DFT-r2SCAN predicts that orthorhombic Ba<sub>6</sub>AgZn<sub>5</sub> [Cmmm] has an energy above the hull (EAH) of 37 meV/atom, an E<sub>coh</sub> of 2.04 eV atom⁻¹, a D(E<sub>F</sub>) of 0.80 per eV per atom, a Sommerfeld constant without mass enhancement of 22.7 mJ/(mol K²) and a D<sub>calc</sub> of 5.13 g/cm^3.

DFT-r2SCAN predicts that tetragonal TaRhPtCu [I-4m2] has an energy above the hull (EAH) of 0.0 meV/atom, an E<sub>coh</sub> of 6.34 eV atom⁻¹, a D(E<sub>F</sub>) of 0.37 per eV per atom, a Sommerfeld constant without mass enhancement of 3.52 mJ/(mol K²), a D<sub>calc</sub> of 15.61 g/cm^3 and a formation energy with SOC of -0.601 eV atom⁻¹.

r2SCAN+U predicts that orthorhombic Mg<sub>14</sub>ZnMnO<sub>16</sub> [Pmmm] has a constant-volume heat capacity at 50 K of 22 J/(mol K), a constant-volume heat capacity at 100 K of 150 J/(mol K), a constant-volume heat capacity at 200 K of 448 J/(mol K), a constant-volume heat capacity at 298 K of 602 J/(mol K), a constant-volume heat capacity at 600 K of 739 J/(mol K) and a constant-volume heat capacity at 1000 K of 778 J/(mol K).

PBEsol+DMFT predicts that SrCaRh4Sn4 [Cmmm] has a Sommerfeld constant of 9.36 mJ/(mol K²).